[r2SCAN+rVV10] FrPb2Cl5 in I4/mcm, No. 140: energy above the hull (EAH) = 0.0 meV per atom, ρ = 5.54 g cm⁻³, formation energy per atom including spin-orbit coupling = -1.613 eV/atom
[r2SCAN+U] KLiVF6 in C2: energy above the hull (EAH) = 11 meV per atom, ρ = 2.67 g cm⁻³